First-principles data

At the r²SCAN+rVV10 level, the (101̄1) facet of CuBa₂Si₃ (space group P6/mmm) shows a workfunction of 2.8 eV.
At the r²SCAN level, the (010) surface of ZrTi2N3 (space group Immm) shows a workfunction of 2.5 eV.
According to PBEsol, a (100) film of Ca2Pd2Cu (about 7 Å thick (on the ordered crystal's own axes), with Sr for the outermost Ca) has a workfunction of 3.0 eV.
According to PBEsol, the (001) facet of InCo₂Y (space group Pmma) (t_film = 7.1 Å) has a workfunction of 4.0 eV.
According to LDA, a (110) film of Mg4In3Ga2 (about 8 Å thick (on the ordered crystal's own axes)) has a workfunction of 4.2 eV.
According to r²SCAN, the (001) surface of Ca4Ir (space group I41/amd) (ending in 2 Ca over Ir) has a workfunction of 2.8 eV.
According to r²SCAN, the (010) facet of Nd₂LiS₃ (space group Immm) has a workfunction of 2.6 eV.
According to HSE06, the (101) facet of Cu₄Au₅Ge (space group P4/mmm) (t_film = 6.1 Å) has a workfunction of 4.5 eV.
At the r²SCAN level, the (102) facet of MnMo₃ (space group P4/mmm) shows a workfunction of 4.6 eV.
At the r²SCAN level, the (111) surface of Rh2ZnGe (space group Fm-3m) (ending in Rh over Ge) shows a workfunction of 4.6 eV.
At the PBEsol level, the (001) facet of Zn₈Ag₂Ir (space group Immm) (t_film = 11.3 Å) shows a workfunction of 4.2 eV.
At the r²SCAN level, the (001) facet of Ga₂Rh₄La₃Si₂ (space group Immm) (La-terminated, with Ga beneath) shows a workfunction of 2.7 eV.